Simulation summary

Q: What does r2SCAN+rVV10 give for Fr3AuPo (space group P63/m)?
A: The PDOS(E_F) of gold 5d orbitals per eV per atom of Au is 0.008 and the PDOS(E_F) of polonium 6p orbitals per eV per atom of Po is 0.080.

Task: estimate the r²SCAN result for Ho4RhIn (space group F-43m).
Answer: PDOS(E_F) of holmium 5d orbitals per eV per atom of Ho 0.51, PDOS(E_F) of rhodium 4d orbitals per eV per atom of Rh 0.13, PDOS(E_F) of indium 5s orbitals per eV per atom of In 0.008 and PDOS(E_F) of indium 5p orbitals per eV per atom of In 0.24

Task: estimate the r²SCAN result for La7CoAu2 (space group C2/c).
Answer: PDOS(E_F) of lanthanum 5d orbitals per eV per atom of La 1.01, PDOS(E_F) of lanthanum 4f orbitals per eV per atom of La 0.12, PDOS(E_F) of cobalt 3d orbitals per eV per atom of Co 0.55 and PDOS(E_F) of gold 5d orbitals per eV per atom of Au 0.067

Q: What does r²SCAN give for Ba3Y2ReO9 (space group P-3m1)?
A: The PDOS(E_F) of barium 5d orbitals per eV per atom of Ba is 0.038, the PDOS(E_F) of yttrium 4d orbitals per eV per atom of Y is 0.049, the PDOS(E_F) of rhenium 5d orbitals per eV per atom of Re is 1.11 and the PDOS(E_F) of oxygen 2p orbitals per eV per atom of O is 0.076.

Q: What does r²SCAN give for Y3ZnAl2 (space group P-3m1)?
A: The PDOS(E_F) of yttrium 4d orbitals per eV per atom of Y is 0.71, the PDOS(E_F) of zinc 3d orbitals per eV per atom of Zn is 0.012 and the PDOS(E_F) of aluminum 3p orbitals per eV per atom of Al is 0.18.

Task: estimate the r²SCAN result for Hf6Rh7Al16 (space group Fm-3m).
Answer: PDOS(E_F) of hafnium 5d orbitals per eV per atom of Hf 1.23, PDOS(E_F) of rhodium 4d orbitals per eV per atom of Rh 0.39 and PDOS(E_F) of aluminum 3p orbitals per eV per atom of Al 0.28

Q: What does r²SCAN give for Zr2Rh3Al (space group P63/mmc)?
A: The PDOS(E_F) of zirconium 4d orbitals per eV per atom of Zr is 0.94, the PDOS(E_F) of rhodium 4d orbitals per eV per atom of Rh is 0.38 and the PDOS(E_F) of aluminum 3p orbitals per eV per atom of Al is 0.49.

Task: estimate the r²SCAN result for PrRu2Ge2 (space group I4/mmm).
Answer: PDOS(E_F) of praseodymium 5d orbitals per eV per atom of Pr 0.50, PDOS(E_F) of ruthenium 4d orbitals per eV per atom of Ru 0.50, PDOS(E_F) of germanium 4s orbitals per eV per atom of Ge 0.027 and PDOS(E_F) of germanium 4p orbitals per eV per atom of Ge 0.17

Q: What does r²SCAN give for Pt8CuGa2 (space group C2/m)?
A: The PDOS(E_F) of platinum 5d orbitals per eV per atom of Pt is 0.85, the PDOS(E_F) of copper 3d orbitals per eV per atom of Cu is 0.20, the PDOS(E_F) of gallium 4s orbitals per eV per atom of Ga is 0.045 and the PDOS(E_F) of gallium 4p orbitals per eV per atom of Ga is 0.18.

Task: estimate the r²SCAN result for La3IrIn5 (space group P-62m).
Answer: PDOS(E_F) of lanthanum 5d orbitals per eV per atom of La 0.53, PDOS(E_F) of lanthanum 4f orbitals per eV per atom of La 0.057, PDOS(E_F) of iridium 5d orbitals per eV per atom of Ir 0.35, PDOS(E_F) of indium 5s orbitals per eV per atom of In 0.030 and PDOS(E_F) of indium 5p orbitals per eV per atom of In 0.33

Task: estimate the r²SCAN result for MnCoNiZn (space group F-43m).
Answer: PDOS(E_F) of manganese 3d orbitals per eV per atom of Mn 0.54, PDOS(E_F) of cobalt 3d orbitals per eV per atom of Co 0.83, PDOS(E_F) of nickel 3d orbitals per eV per atom of Ni 0.43 and PDOS(E_F) of zinc 3d orbitals per eV per atom of Zn 0.027

Q: What does r²SCAN give for Mn3FeP4 (space group Pm)?
A: The PDOS(E_F) of manganese 3d orbitals per eV per atom of Mn is 0.60, the PDOS(E_F) of iron 3d orbitals per eV per atom of Fe is 0.53 and the PDOS(E_F) of phosphorus 3p orbitals per eV per atom of P is 0.089.

Q: What does r²SCAN give for Hf4C2SbS (space group P-6m2)?
A: The PDOS(E_F) of hafnium 5d orbitals per eV per atom of Hf is 0.38, the PDOS(E_F) of carbon 2p orbitals per eV per atom of C is 0.065, the PDOS(E_F) of antimony 5s orbitals per eV per atom of Sb is 0.017, the PDOS(E_F) of antimony 5p orbitals per eV per atom of Sb is 0.72 and the PDOS(E_F) of sulfur 3p orbitals per eV per atom of S is 0.029.

Q: What does r²SCAN give for Sc5ZrAl2 (space group Pbam)?
A: The PDOS(E_F) of scandium 3d orbitals per eV per atom of Sc is 1.04, the PDOS(E_F) of zirconium 4d orbitals per eV per atom of Zr is 1.27 and the PDOS(E_F) of aluminum 3p orbitals per eV per atom of Al is 0.17.

Q: What does r²SCAN give for Tm3Mg2Al2 (space group Cmmm)?
A: The PDOS(E_F) of thulium 5d orbitals per eV per atom of Tm is 1.17 and the PDOS(E_F) of aluminum 3p orbitals per eV per atom of Al is 0.26.

Task: estimate the r2SCAN+rVV10 result for SrCaSb4 (space group Pm).
Answer: PDOS(E_F) of strontium 4d orbitals per eV per atom of Sr 0.067, PDOS(E_F) of calcium 3d orbitals per eV per atom of Ca 0.079, PDOS(E_F) of antimony 5s orbitals per eV per atom of Sb 0.017 and PDOS(E_F) of antimony 5p orbitals per eV per atom of Sb 0.13

Q: What does r²SCAN give for YRhAl2 (space group Cmcm)?
A: The PDOS(E_F) of yttrium 4d orbitals per eV per atom of Y is 0.80, the PDOS(E_F) of rhodium 4d orbitals per eV per atom of Rh is 0.35 and the PDOS(E_F) of aluminum 3p orbitals per eV per atom of Al is 0.49.

Task: estimate the r²SCAN result for Pd8InSb2 (space group Cm).
Answer: PDOS(E_F) of palladium 4d orbitals per eV per atom of Pd 0.27, PDOS(E_F) of indium 5s orbitals per eV per atom of In 0.12, PDOS(E_F) of indium 5p orbitals per eV per atom of In 0.38, PDOS(E_F) of antimony 5s orbitals per eV per atom of Sb 0.072 and PDOS(E_F) of antimony 5p orbitals per eV per atom of Sb 0.41

Task: estimate the r²SCAN result for Sc4Ru2In5 (space group P2/m).
Answer: PDOS(E_F) of scandium 3d orbitals per eV per atom of Sc 0.67, PDOS(E_F) of ruthenium 4d orbitals per eV per atom of Ru 0.52, PDOS(E_F) of indium 5s orbitals per eV per atom of In 0.048 and PDOS(E_F) of indium 5p orbitals per eV per atom of In 0.43

Q: What does r²SCAN give for NbWCr4 (space group F-43m)?
A: The PDOS(E_F) of niobium 4d orbitals per eV per atom of Nb is 1.13, the PDOS(E_F) of tungsten 5d orbitals per eV per atom of W is 1.08 and the PDOS(E_F) of chromium 3d orbitals per eV per atom of Cr is 1.12.

Q: What does r²SCAN give for ZrTi2Al3 (space group Cmmm)?
A: The PDOS(E_F) of zirconium 4d orbitals per eV per atom of Zr is 0.62, the PDOS(E_F) of titanium 3d orbitals per eV per atom of Ti is 0.77 and the PDOS(E_F) of aluminum 3p orbitals per eV per atom of Al is 0.16.

Q: What does r²SCAN give for La2Pd3AuGe4 (space group P-4m2)?
A: The PDOS(E_F) of lanthanum 5d orbitals per eV per atom of La is 0.58, the PDOS(E_F) of lanthanum 4f orbitals per eV per atom of La is 0.097, the PDOS(E_F) of palladium 4d orbitals per eV per atom of Pd is 0.24, the PDOS(E_F) of gold 5d orbitals per eV per atom of Au is 0.13, the PDOS(E_F) of germanium 4s orbitals per eV per atom of Ge is 0.053 and the PDOS(E_F) of germanium 4p orbitals per eV per atom of Ge is 0.39.

Q: What does r²SCAN give for Mn4Ge2CN (space group P-3m1)?
A: The PDOS(E_F) of manganese 3d orbitals per eV per atom of Mn is 0.51, the PDOS(E_F) of germanium 4s orbitals per eV per atom of Ge is 0.037, the PDOS(E_F) of germanium 4p orbitals per eV per atom of Ge is 0.19, the PDOS(E_F) of carbon 2p orbitals per eV per atom of C is 0.16 and the PDOS(E_F) of nitrogen 2p orbitals per eV per atom of N is 0.26.

Task: estimate the r²SCAN result for Ca5In6 (space group Immm).
Answer: PDOS(E_F) of calcium 3d orbitals per eV per atom of Ca 0.31, PDOS(E_F) of indium 5s orbitals per eV per atom of In 0.049 and PDOS(E_F) of indium 5p orbitals per eV per atom of In 0.43